Calculated properties

TaFeNiRu (space group No. 47) | r2SCAN+SOC | spin-only magnetisation 0.58 T
AgV2Cl8 (space group C2/m) | DFT-HSE06 | calculated Eg 0.00 eV
CaNp(PO4)2 (space group No. 5) | DFT-r2SCAN | E_form -3.01 eV/atom
U3Ni3Sn4(310) surface (space group No. 220) | DFT-r2SCAN | surface formation energy 1.34 J/m2
strontium orthostannate (Sr2SnO4) (space group No. 138), O 1s, reference: IrO2, in space group 136 | DFT-r2SCAN | VBM-referenced binding energy (BE) 527.76 eV | XPS binding energy shift -2.24 eV | initial-state contribution to the core-level shift -3.89 eV | final-state relaxation component of ΔBE 1.66 eV
Ba3Sb2P (space group No. 189) | HSE06+SOC | Seebeck tensor component Saa at room temperature without doping 466 μV/K | Seebeck tensor component Saa at 600 K without doping 353 μV/K | Seebeck tensor component Saa at 900 K without doping 277 μV/K | Seebeck tensor component Scc at room temperature without doping -845 μV/K | Seebeck tensor component Scc at 600 K without doping -535 μV/K | Seebeck tensor component Scc at 900 K without doping -424 μV/K
Y2FeNiC (space group No. 123) | r2SCAN+SOC | mL(Fe) with spins along the c direction 0.040 μB | mL(Ni) with spins along the c direction 0.054 μB | Ni orbital moment for magnetization along the a axis 0.043 μB
Zr4SiTe5 (space group No. 12) | r2SCAN+rVV10 | silicon electric field gradient (Vzz) -0.62 ×10²¹ V/m² | ηQ(Si) 0.01
Ba3CaFe2O9 (space group P63/mmc) | r2SCAN+U (remark: without LO-TO splitting) | top zone-centre optical mode 755 1/cm
Mg2AgZnGa (space group No. 11) | DFT-r2SCAN | wavelength of the reflectance dip 660 nm | reflectance at the dip 71 %
CsTlCaCl6 (space group P312) | r2SCAN+rVV10 shifted to the HSE06 gap | long-wavelength refractive index 1.69 | clamped-ion dielectric permittivity ε(∞) 2.86 | index of refraction n for 589 nm light 1.73 | optical birefringence (λ → ∞) 0.010 | birefringence Δn at 589 nm 0.014 | Abbe number (νd) 22
A15 trimolybdenum silicide (space group No. 223) | DFT (LDA) | electronic density of states near the Fermi level (within about 0.4 eV) 0.499 states/eV per atom